cubic CdPdCs2H6 [Fm-3m]; DFT-r2SCAN; electron density-of-states effective mass 6.7 m_e; Nc at room temperature 4.3e+20 cm^-3; energy offset of the second conduction band from the first 0.00 eV; effective mass of a hole (m*h) 0.27 m_e; hole density-of-states effective mass 0.83 m_e; NV (300 K) 1.9e+19 cm^-3